Calculated properties

Within r²SCAN, Pb2ZrTiO6 (PZT 50/50) (No. 99) is found to have a unit cell volume (10 atoms) of 137.8 Å³ and a volume per atom of 13.78 Å³.

Mg2Ir5CoB2 (No. 127) was studied in GGA-PBEsol, where its cell volume equals 251.3 Å³ and its number of atoms in the cell equals 20.

Within PBE+D3(BJ), BiInSb2Te6 (No. 8) is found to have a unit cell volume of 633.8 Å³ and a number of formula units Z of 2.

LaZn2PN4 (No. 121) was studied in rev-vdW-DF2, where its volume of the unit cell equals 191.7 Å³, its number of atoms in the cell equals 16 and its volume per atom equals 11.98 Å³.

rocksalt tantalum carbide (No. 225) was studied in GGA-PBEsol, where its cell volume (Z = 4) equals 87.73 Å³ and its volume per atom equals 10.97 Å³.

BaSiF6 (barium hexafluorosilicate) (No. 216) was studied in PBE0, where its cell volume (32 atoms) equals 516.5 Å³.

Within r2SCAN+rVV10, K5AuAs2 (No. 194) is found to have a volume of the conventional unit cell (Z = 2) of 535.2 Å³ and a volume per atom of 33.45 Å³.

Within GGA-PBE, Y4Bi2NbSbO14 (C2/m) is found to have a unit-cell volume of 621.5 Å³ and a number of formula units Z of 2.

HfTiMoCu (No. 99) was studied in r²SCAN, where its conventional cell volume equals 65.28 Å³, its number of formula units Z equals 1 and its volume per atom equals 16.32 Å³.

Within r2SCAN+rVV10, Cs3Er2Br9 (No. 167) is found to have a unit-cell volume (hexagonal axes) of 2985 Å³ and a number of atoms in the cell of 84.

ScSbSe (P4/nmm) was studied in r²SCAN, where its unit cell volume (Z = 2) equals 146.1 Å³ and its volume per atom equals 24.36 Å³.

Hf4CN3 (R-3m) was studied in r²SCAN, where its cell volume (hexagonal axes, 24 atoms) equals 283.4 Å³.

gittinsite (CaZrSi2O7) was studied in r²SCAN, where its unit cell volume (22 atoms) equals 273.3 Å³.

Within rVV10, Si2Te (No. 63) is found to have a volume of the conventional unit cell of 317.1 Å³ and a number of formula units Z of 4.

Within MS0, geikielite (MgTiO3) (R-3) is found to have a conventional cell volume (hexagonal axes) of 308.0 Å³ and a number of formula units Z of 6.

Within PET-OMat-S (machine-learned potential), HfMn3Fe3Ge6 (P2) is found to have a cell volume V (Z = 1) of 181.4 Å³.

ScAlBr5Cl (No. 1) was studied in GGA-PBE, where its cell volume (Z = 1) equals 218.7 Å³.

Within AM05, Tl4CdI6 (No. 128) is found to have a volume of the conventional unit cell of 834.7 Å³ and a number of formula units Z of 2.

Within r2SCAN+U, Ni6O5(O2) (No. 164) is found to have a conventional cell volume (13 atoms) of 119.7 Å³.

Mg3Zr4Al (P4/mmm) was studied in rVV10, where its unit cell volume equals 169.5 Å³ and its number of formula units Z equals 1.

Zn2CdO3 (Immm) was studied in MACE-MPA-0 (machine-learned potential), where its unit-cell volume (12 atoms) equals 136.2 Å³.

Within PET-MAD-S 1.6 (machine-learned potential), Hf4AuSiC2 (P-6m2) is found to have a volume of the conventional unit cell of 127.3 Å³ and a number of atoms in the cell of 8.

Within r²SCAN, Mg3Zn3S2Se3Te (Pm) is found to have a cell volume V of 290.9 Å³ and a number of formula units Z of 1.

Within SevenNet-l3i5 (machine-learned potential), Li2SnGeSe3S (No. 8) is found to have a conventional cell volume (16 atoms) of 400.8 Å³ and a volume per atom of 25.05 Å³.